{"compound": "BaSb2Cl12", "space_group": "P1", "method": "r2SCAN+rVV10", "distance to the convex hull [meV per atom]": 3, "E_coh [eV per atom]": 2.90, "ρ [g/cm³]": 3.17, "heat of formation with spin-orbit effects included [eV per atom]": -1.325}
{"compound": "TeSe2", "space_group": "C2/m, no. 12", "method": "r2SCAN+rVV10 shifted to the HSE06 gap", "refractive index n at 3° from [100] (λ = 589 nm)": 3.02, "refractive index at 589 nm nearly normal to the ab plane": 5.13, "refractive index for 589 nm light polarised parallel to the b-axis": 5.38}
{"compound": "Y10Ga3Si3", "space_group": "P-62m, no. 189", "method": "r2SCAN meta-GGA", "g(E_F) [per eV per atom]": 0.45}
{"compound": "K4MgW3O12", "space_group": "P-1", "method": "r2SCAN meta-GGA", "C45 [GPa]": 0.6, "C46 [GPa]": -1.7, "C56 [GPa]": 1.1}
{"compound": "LaEr3S6", "space_group": "P2_1/m, no. 11", "method": "r2SCAN meta-GGA", "wavenumber of the highest-lying longitudinal polar phonon [1/cm]": 348}
{"compound": "Cs2FeF5", "space_group": "P4/mmm", "method": "r2SCAN+U", "distance to the convex hull [meV per atom]": 0.0, "ρ [g/cm³]": 3.95}
{"compound": "ZrO(SeO4)", "space_group": "C2/c", "method": "r2SCAN shifted to the HSE06 gap", "absorption threshold for vertical transitions at α = 1 μm⁻¹ [eV]": 5.12, "calculated absorption edge offset above E_g [eV]": 0.62, "absorption threshold for vertical transitions at α = 10 μm⁻¹ [eV]": 5.79, "direct absorption coefficient at 589 nm [per μm]": 0.00, "ideal PCE at 0.5 μm absorber thickness (direct transitions only) [%]": 0.0}
{"compound": "Mg2ZnP2", "space_group": "P3m1, no. 156", "system": "Mg-site Al, site 1a at 0 0 0, in the growth that favours it most", "method": "r2SCAN with HSE06 band edges", "formation energy at the VBM for charge state +1 [eV]": -0.66, "formation energy at the VBM for charge state 0 [eV]": 0.99, "formation energy at the VBM for charge state -1 [eV]": 3.10}